According to DFT (PBEsol), CsO3Cl (space group R3m) has a bulk modulus B$_{0}$ of 16 GPa. According to DFT (r2SCAN), tetragonal Ni$_{2}$TaGa (space group #139) (non-spin-polarized) has a bulk modulus B$_{0}$ of 208 GPa.